crystal	space group	system	theory	remark	computed E$_{g}$ [eV]
Hf$_{2}$CuBi$_{3}$	No. 115	-	hybrid DFT (HSE06)	-	0.0
Pb6SSeTe4	Cm	-3% biaxial strain in the (100) plane, other dimensions held	PBE0	-	1.3
ScRhZn$_{2}$	No. 139	-	hybrid DFT (HSE06)	-	0.0
Na$_{2}$AlNiO$_{4}$	No. 10	under 6 GPa	DFT (r2SCAN)	not the ground state	0.0
KNaC$_{2}$N$_{2}$	No. 15	-	DFT (LDA)	-	4.4
K$_{4}$LiPu$_{3}$O$_{8}$	No. 166	-	hybrid DFT (HSE06)	-	0.6
Rb$_{2}$BaCdSb$_{2}$	No. 26	-	hybrid DFT (HSE06)	-	0.7
AuAgCl$_{6}$	No. 149	+0.75% biaxial strain parallel to (0001)	SCAN+rVV10	-	0.6